r²SCAN+rVV10 run on 2H-PbI2 finished: phonon entropy at 50 K = 48.3 J/(mol K), phonon entropy at 100 K = 92.1 J/(mol K), phonon entropy at 200 K = 141.6 J/(mol K), phonon entropy at 298 K = 171.3 J/(mol K), phonon entropy at 600 K = 223.2 J/(mol K), phonon entropy at 1000 K = 261.3 J/(mol K); vs experiment: standard entropy = 42.3 cal/(mol K) (single crystal, 298 K)